Formula & Case & Method & Charge-state transition level (0/+) referenced to the VBM [eV] & Charge-state transition level (0/+) under the CBM [eV] & Charge-state transition level (-/0) referenced to the VBM [eV] & Charge-state transition level (-/0) under the CBM [eV] \\
\hline
chalcopyrite magnesium germanium diarsenide & V_As & r2SCAN with HSE06 band edges & 0.36 & 1.15 & 0.56 & 0.95 \\